First-principles data

Task: estimate the r2SCAN+U result for TlCrCl3 (space group C2221).
Answer: magnetic moment 0.00 μB per formula unit